DFT results

We ran PBEsol on the (10-11) Au4Zn surface (space group R-3m) (t_film = 10.0 Å) and found that its surface energy is 1.06 J/m2.
When the (11-20) HgInPSe surface (space group R3m) (HgInPSe-terminated, with HgInPSe beneath) is calculated with r2SCAN+rVV10, the surface energy is 0.55 J/m2.
We ran r2SCAN+rVV10 on the (010) ZnBe2Te3 surface (space group Cc) and found that its surface energy is 0.52 J/m2.
When the (13-41) Fe12Rh surface (space group R-3) is calculated with r²SCAN, the surface energy is 2.44 J/m2.